CuCrSe2 (space group R3m)
functional: r2SCAN
magnetic moment per formula unit: 0.00 μB

V4Fe4Ga7 (space group I4/mmm)
functional: PBE
remark: another spin order may be lower
magnetic moment per formula unit: 6.51 μB

Ga8BiAs7 (space group F-43m)
functional: r2SCAN
magnetic moment per formula unit: 0.00 μB

Ti3CrN2 (space group Imma)
functional: r2SCAN
remark: another spin order may be lower
magnetic moment per formula unit: 1.88 μB

Sc2MnMoO6 (space group R3)
functional: optB88-vdW+U
remark: another spin order may be lower
magnetic moment per formula unit: 7.0 μB

K3SiS3 (space group C2/m)
functional: r2SCAN
magnetic moment per formula unit: 0.00 μB

Na2CuAs (space group Cmcm)
functional: PBEsol
magnetic moment per formula unit: 0.00 μB

NaScSi2O6 (space group C2/c)
functional: PBE
magnetic moment per formula unit: 0.00 μB